DFT results

Within hybrid DFT (HSE06), calcite-type aluminum orthoborate is found to have a frequency of the most intense Raman mode above 50 cm⁻¹ calculated with HSE06 of 947 cm⁻¹, a HSE06 differential Raman cross section per unit volume of the most intense peak above 50 cm⁻¹ of 13.4 10⁻⁹ per cm and steradian, a sum of HSE06 scattering efficiencies of all Raman peaks above 50 cm⁻¹ excluding longitudinal optical phonons of 16.1 10⁻⁹ per cm and steradian, an integrated intensity of the strongest Raman mode normalized to the total spectral area, calculated with HSE06 of 83 % and a HSE06 maximum zone-center phonon frequency without the non-analytical term correction of 1285 cm⁻¹.